Compound, Symmetry, Method, Result
tetragonal Si2CO2, "I-4m2, #119", revPBE+D3(BJ), volume of the conventional unit cell 105.1 Å³; number of formula units Z 2
Ba3STe2, I4/mmm, r2SCAN meta-GGA, conventional cell volume (Z = 2) 486.2 Å³
orthorhombic Sr2AgAu, "Amm2, #38", r2SCAN meta-GGA, unit cell volume (Z = 2) 243.2 Å³
trigonal HfBi6Te2, "P-3m1, #164", r2SCAN+rVV10, volume of the unit cell 313.4 Å³; number of atoms in the cell 9
elemental bismuth-V, -, SCAN, volume of the conventional unit cell 60.61 Å³; number of atoms in the cell 2; volume per atom 30.30 Å³
Li2Ca2SbBi, P-6m2, r2SCAN meta-GGA, volume of the conventional unit cell 152.8 Å³; number of atoms in the cell 6
Sc6Te2S, C2/m, r2SCAN meta-GGA, conventional cell volume 397.4 Å³; number of atoms in the cell 18; volume per atom 22.08 Å³
triclinic BeVO2(AsO4), "P1, #1", r2SCAN meta-GGA, unit-cell volume (Z = 2) 294.8 Å³
Mn2VTe5, P-1, r2SCAN+rVV10, cell volume 437.6 Å³; number of atoms in the cell 16; volume per atom 27.35 Å³
orthorhombic AlTaO4 (aluminum orthotantalate), "Cmc2_1, #36", DFT (PBE), conventional cell volume 294.1 Å³; number of formula units Z 4
KLa7Pt2Rh2Te6, P-3m1, r2SCAN+D4, volume of the unit cell 553.1 Å³; number of atoms in the cell 18
rhombohedral CdSe (cadmium(II) selenide), "R-3m, #166", DFT-LDA, volume of the unit cell (hexagonal axes) 316.2 Å³; number of formula units Z 6; volume per atom 26.35 Å³
monoclinic LuNbO4 (lutetium orthoniobate), "P2_1/c, #14", SevenNet-0 (machine-learned potential), cell volume V 156.7 Å³; number of formula units Z 2; volume per atom 13.06 Å³
tetragonal RbKCd2Cl4Br2, "I4/mmm, #139", DFT-LDA, volume of the conventional unit cell 565.5 Å³; number of formula units Z 2
Bi2S3, P21/m, SOGGA, unit-cell volume (Z = 2) 276.5 Å³; volume per atom 27.65 Å³
tetragonal Nb4VRh5, "P4/mmm, #123", r2SCAN meta-GGA, unit cell volume 152.0 Å³; number of atoms in the cell 10
orthorhombic TaTi3Si4, "Cmc2_1, #36", HSE12s+SOC, unit cell volume 467.4 Å³; number of formula units Z 4
tetragonal LuIrH, "P4/mmm, #123", r2SCAN+rVV10, unit-cell volume (3 atoms) 39.45 Å³
triclinic Ca2Bi2O5, "P-1, #2", r2SCAN+rVV10, volume of the unit cell (Z = 6) 874.8 Å³
tetragonal YBiV2O8, "I-4m2, #119", PET-OMat-S (machine-learned potential), volume of the conventional unit cell (Z = 2) 343.3 Å³
rhombohedral LaMo6Te8, "R-3, #148", r2SCAN+rVV10, "conventional cell volume (hexagonal axes, Z = 3) 1130 Å³"
triclinic ordered SnS1.5Se0.5, "P-1, #2", SevenNet-l3i5+D3(BJ) (machine-learned potential), volume of the unit cell (12 atoms) 289.3 Å³; volume per atom 24.11 Å³
tetragonal MgC2 (magnesium dicarbide), "P4_2/mnm, #136", r2SCAN meta-GGA, cell volume V 76.45 Å³; number of formula units Z 2
monoclinic Ti3CN2, "Cm, #8", SOGGA11, volume of the unit cell (12 atoms) 122.4 Å³; volume per atom 10.20 Å³